formula, space group, case, method, γ [mJ/(mol K²)], measured
RuFeP2, P21/m, +0.5% biaxial strain in the (001) plane, PBEsol+DMFT, 8.240, -
Pd₂B, "I4/mcm, No. 140", -, PBEsol+DMFT, 2.673, -
Sc3FeC4, Immm, "(010) surface, 4.3 Å film", PBEsol+DMFT, 11.784, -
BaIrRhO₆, "P312, No. 149", at 4 GPa, PBEsol+DMFT, 8.586, -
Co₂B, "I4/mcm, No. 140", "+2.4% biaxial strain in the (001) plane, other dimensions held", PBEsol+DMFT, 34.50, unstrained Co2B (I4/mcm): Sommerfeld coefficient 13.401 mJ/(mol K²)
ScMnFe₂C, "P4/mmm, No. 123", -, PBEsol+DMFT, 52.80, -
W₂CoAg₄Cu, "P4/mmm, No. 123", on the lattice of W2CoPt4Cu, PBEsol+DMFT, 77.264, -
CaNi₂P₂, "I4/mmm, No. 139", -, PBEsol+DMFT, 5.625, -
NiGe₃S₄, "Pmmm, No. 47", on the lattice of SnGe3S4, PBEsol+DMFT, 27.352, -
Heusler ScCo₂Sn, -, at 20 GPa, PBEsol+DMFT, 26.764, -
Sc4Ru3Rh, Fmmm, -, PBEsol+DMFT, 10.968, -
MgNi, "P6₃/mmc, No. 194", "(10-10) surface plane, 4.3 Å film", PBEsol+DMFT, 5.024, -
RuPt₂Au, "R-3m, No. 166", -, PBEsol+DMFT, 12.556, -
NbGa, "Cmcm, No. 63", -, PBEsol+DMFT, 1.292, -
Nb, -, -, PBEsol+DMFT, 3.906, "Sommerfeld coefficient 7.8 mJ/(mol K²) (normal state, critically selected value, low-temperature calorimetry)"
ordered Sr₀.₅Ca₀.₅Co₂C₂, "I422, No. 97", -, PBEsol+DMFT, 10.185, -
AgNiS₂, "P6₃/mmc, No. 194", +1.5% biaxial strain in the (0001) plane, PBEsol+DMFT, 9.032, -
Y6MnSn2, P-62m, "(10-10) surface, 7.0 Å film", PBEsol+DMFT, 44.361, -
Pd₂Co₃Pt₂Ni, "I-4m2, No. 119", -, PBEsol+DMFT, 195.76, -
YMn₃Ga₉, "C2/m, No. 12", -, PBEsol+DMFT, 61.76, -
Ti2TaNbC3, Cm, -, PBEsol+DMFT, 5.348, -
Nb₃S, "Pm-3n, No. 223", -, PBEsol+DMFT, 5.004, -
ordered Zr₀.₅Ti₀.₅AgCuIn, "P-4m2, No. 115", -, PBEsol+DMFT, 5.356, -
NbRh2Al3, P4/mmm, -, PBEsol+DMFT, 6.546, -
Zr₂RhAu, "P4/mmm, No. 123", -, PBEsol+DMFT, 9.244, -
TiRhAs, "P-62m, No. 189", -, PBEsol+DMFT, 3.945, -
Co₃Pd, "Pmmn, No. 59", -, PBEsol+DMFT, 90.84, -
C15 Laves phase TaV₂, -, -, PBEsol+DMFT, 17.646, -
IrRh, "Pmmn, No. 59", -, PBEsol+DMFT, 5.432, -
V₂CSn MAX phase, -, -, PBEsol+DMFT, 8.676, -
TiVPb₂S₈, "P-3m1, No. 164", on the lattice of TiVSn2S8, PBEsol+DMFT, 44.41, -
B2 TiRu, Pm-3m, -1% uniaxial strain along [111], PBEsol+DMFT, 1.316, -